We ran r2SCAN on Sr2PdCuN (space group P4/mmm) and found that its α_s (opaque sample) is 56 %, its visible light transmission (VLT) through a 10 nm film is 29 %, its width of the hyperbolic frequency range is 0.00 eV and its interband ε_2 averaged over 800–2500 nm is 12.